Calculated properties

O10 Ta3 V1 [No. 6] / r2SCAN / unit cell volume: 187.8 Å³ / number of atoms in the cell: 14 / volume per atom: 13.41 Å³
B3 Ge1 Li3 O12 Ti2 [No. 82] / r2SCAN / unit cell volume: 439.7 Å³ / number of atoms in the cell: 42 / volume per atom: 10.47 Å³
PbAs2O6 [P-31m] / SevenNet-0 (machine-learned potential) / unit cell volume (Z = 1): 119.4 Å³
vanadyl arsenate [No. 62] / r²SCAN+U / unit cell volume: 362.9 Å³ / number of atoms in the cell: 28